First-principles data

1. Al5CuTa2 (space group P4/mmm, #123), V_Cu⁰ defect, supercell size: 32 atoms, reference: pure elements: DFT-PBEsol E_f 1.68 eV
2. AgCaAsO4 (space group Pnma, #62), V_O⁰ defect, O-rich limit: DFT (r2SCAN) E_f 2.47 eV
3. ZnNiFe2N (space group P4/mmm, #123), Ni_Zn⁰ defect, supercell size: 30 atoms, reference: pure elements: hybrid DFT (HSE06) (remark: doubtful: it includes the strain energy of another functional's geometry) E_f 0.10 eV
4. Y2Rh3PdIn2 (space group P3m1), neutral Pd-on-Y antisite (next to 6 In, 1 Pd and 7 Rh), 32-atom cell, from the pure elements: DFT (r2SCAN) E_f 2.60 eV